## Cs2Mo3Sb3 (space group P-6m2)
a learned potential, quasi-harmonic to first order, on a structure that the potential relaxed and DFT didn't results
average linear thermal expansion coefficient at 300 K (machine-learning potential): 16.5 ppm/K
average Grüneisen parameter at 300 K from a machine-learning potential: 1.21
MLIP-predicted isochoric thermal pressure coefficient at 300 K: 1.53 MPa/K
axial thermal expansivity along a at T = 300 K using a machine-learned force field: 18.4 ppm/K
MLIP-predicted axial thermal expansion coefficient αb at 300 K: 18.4 ppm/K
thermal expansion coefficient along the c axis at 300 K from a machine-learned potential: 12.7 ppm/K

## Nd3CaO (space group Pm-3m, #221)
PET-OMat, quasi-harmonic to first order, on a structure that the potential relaxed and DFT didn't results
average linear thermal expansion coefficient at 300 K (machine-learning potential): 17.0 ppm/K
MLIP-predicted mean CLTE, 300 K to 1000 K: 17.6 ppm/K
average Grüneisen parameter at 300 K from a machine-learning potential: 1.69
MLIP-predicted isochoric thermal pressure coefficient at 300 K: 2.45 MPa/K
axial thermal expansivity along a at T = 300 K using a machine-learned force field: 17.0 ppm/K
MLIP-predicted axial thermal expansion coefficient αb at 300 K: 17.0 ppm/K